According to r2SCAN meta-GGA, Ag$_{\mathrm{Ca}}$ in Ca$_2$SiS$_4$ [Fddd, orthorhombic] (on 1 of 8 sublattice sites) has a substitution energy of 5.4 eV.